1. V2GeN in P63/mmc: r2SCAN meta-GGA volume of the unit cell (8 atoms) 95.20 Å³
2. Tl8PdNi3 in Pm-3m: DFT (PBEsol) volume of the unit cell 261.7 Å³, number of formula units Z 1